Computed values

Mg2BeZn2Te5 (No. 119) was studied in DFT-HSE06, where its unit cell volume equals 586.2 Å³, its number of atoms in the cell equals 20 and its volume per atom equals 29.31 Å³.
Hf4PtAg (No. 123) was studied in HISS, where its unit cell volume (Z = 1) equals 120.7 Å³.
Sr2Ge2As3Cl3 (No. 8) was studied in MACE-MPA-0 (machine-learned potential) (remark: doubtful: it relaxed to a cell whose proportions differ from the given one's by over 8%), where its unit cell volume (20 atoms) equals 597.0 Å³.
Ca2LaAuTe4 (P2/m) was studied in PET-OMat-S (machine-learned potential), where its unit cell volume equals 259.8 Å³ and its number of formula units Z equals 1.
Within vdW-DF-C09, NiCdO4 (No. 38) is found to have a unit cell volume (Z = 2) of 125.2 Å³ and a volume per atom of 10.43 Å³.
Ba2Sn3O8 (No. 12) was studied in HSEsol, where its unit cell volume equals 409.0 Å³ and its number of formula units Z equals 2.
Within SevenNet-0 (machine-learned potential), ScZn3AlO6 (R3m) is found to have a unit cell volume (hexagonal axes, 33 atoms) of 384.1 Å³.
Within MACE-MPA-0 (machine-learned potential), zirconia (No. 62) is found to have a unit cell volume of 183.7 Å³ and a number of atoms in the cell of 12.
Within DFT-r2SCAN, MoO2Cl2·H2O (No. 31) is found to have a unit cell volume (Z = 2) of 251.7 Å³.
CuAsSe2 (No. 8) was studied in r2SCAN+rVV10, where its unit cell volume equals 192.0 Å³, its number of atoms in the cell equals 8 and its volume per atom equals 24.00 Å³.
Within MACE-MPA-0 (machine-learned potential), Co4Pd2Ni (R3m) is found to have a unit cell volume (hexagonal axes) of 260.5 Å³ and a number of atoms in the cell of 21.
copper gallium diselenide (No. 123) was studied in DFT (LDA), where its unit cell volume equals 69.35 Å³ and its number of formula units Z equals 1.